Simulation summary

According to DFT (r2SCAN), F₁₈Li₅Mn₃Na in C2 has a net magnetic moment of 0.33 μB/atom.
At the DFT (r2SCAN) level, Ba₂LaO₆Ta in C2/m shows a net magnetic moment of 0.00 μB/atom.
At the r2SCAN0 level, magnesium metasilicate post-perovskite in Cmcm shows a net magnetic moment of 0.00 μB/atom.
According to r2SCAN0, Cl₄MgRb₂ in I4/mmm has a net magnetic moment of 0.00 μB/atom.